Calculated properties

Ba2BiNbO6 (R-3) / r2SCANh, of the electrons alone, at long wavelengths / birefringence Δn: 0.017 / index of refraction (n): 2.275